Crystal, Space group, Functional, Result
In2HfBr5I, "I4mm, No. 107", rev-vdW-DF2, unit cell volume 606.7 Å³; number of atoms in the cell 18
BaAg2O2, "I41/amd, No. 141", GGA-PBEsol, unit cell volume (Z = 4) 363.5 Å³